Simulation summary

Crystal & Symmetry & Method & Result \\
\hline
SrIn2S4 & Fddd & r2SCAN & unit cell volume 5889 Å³; number of atoms in the cell 224; volume per atom 26.29 Å³ \\
SrHg & Pm-3m & SevenNet-l3i5 (machine-learned potential) & unit cell volume 65.09 Å³; number of formula units Z 1; volume per atom 32.54 Å³ \\
ZnLa$_{2}$O$_{4}$ & No. 62 & r2SCAN+rVV10 & unit cell volume 476.3 Å³; number of atoms in the cell 28 \\
SnAgSbTe$_{3}$ & No. 11 & r2SCAN+rVV10 & unit cell volume 360.5 Å³; number of formula units Z 2 \\
PdNb3S6 & P6322 & r2SCAN & unit cell volume 363.4 Å³; number of atoms in the cell 20 \\
Sc2PtAg & Fm-3m & PBEsol & unit cell volume 290.1 Å³; number of atoms in the cell 16 \\
hafnium silicate & No. 44 & PBEsol & unit cell volume (24 atoms) 572.7 Å³ \\
Na3LiNiO3 & Cc & PBE+U & unit cell volume 448.0 Å³; number of atoms in the cell 32; volume per atom 14.00 Å³ \\